Calculated properties

## KCuZrSe$_{3}$ [Cmcm]
HSE06 results
formation energy from the elements: -1.30 eV per atom

## zinc rhodium oxide spinel, chlorine at the oxygen position, in the growth limit that most favours this defect
r2SCAN with HSE06 band edges results
defect formation energy at mid-gap: 2.13 eV

## Y4AlSe2S [P2/m]
r²SCAN results
unscreened Drude ħω_p: 3.48 eV
smallest principal Drude plasma energy ħω_p: 3.15 eV
first (lowest) plasmon energy: 14.23 eV
negative of the ratio of the real to the imaginary part of the permittivity at 633 nm: 0.02
percentage of solar radiation absorbed by an opaque slab: 54 %
daylight transmittance of a 10 nm film: 47 %

## C$_{5}$H$_{10}$N$_{2}$Te$_{2}$ [C2/c]
r2SCAN+D3(BJ) results
remark: doubtful
CBM effective mass: 2.53 m₀

## Er$_{3}$Co$_{2}$Ge$_{4}$ [C2/m], (31$\bar{1}$) facet
r²SCAN results
surface formation energy: 1.24 J m-2

## K$_{2}$Cd(SeO$_{3}$)$_{2}$ [R$\bar{3}$m], nitrogen at the oxygen position, in the growth limit that most favours this defect
r2SCAN with HSE06 band edges results
defect formation energy at mid-gap: 3.64 eV

## Ca$_{2}$LaO$_{2}$ [R$\bar{3}$m]
r2SCAN+D3(BJ) results
mean atomic volume: 19.4 Å3/atom

## YIrAl [Pbcm]
r²SCAN results
4d-projected local density of states at the Fermi level per eV per yttrium atom: 0.67
5d-projected local density of states at the Fermi level per eV per iridium atom: 0.30
3p-projected local density of states at the Fermi level per eV per aluminum atom: 0.44